DFT results

Crystal	Symmetry	Method	Result
Mg$_2$Ni$_{12}$P$_7$	P$\bar{3}$, no. 147	r²SCAN	heat of formation -0.57 eV/atom
Ba2Pd6PtGe	C2/m	r²SCAN	DOS(E$_F$) (with SOC) 0.30 per eV per atom
Rb$_2$SO$_2$F$_4$	I4/mmm, no. 139	GGA-PBEsol	lowest optical phonon frequency at Γ (imaginary shown as negative) 72.98 cm^-1; average high-frequency dielectric constant 2.185; polarization-averaged long-wavelength refractive index 1.478; double refraction (n$_e$ − n$_o$) 0.004
MgZr12Al3	P4/mmm	r²SCAN	Zr 4d PDOS per atom integrated over occupied states 3.2; DOS-weighted average of E − E$_F$ over occupied Zr 4d states -1.43 eV; Al 3p PDOS per atom integrated over occupied states 2.4; DOS-weighted average of E − E$_F$ over occupied Al 3p states -2.23 eV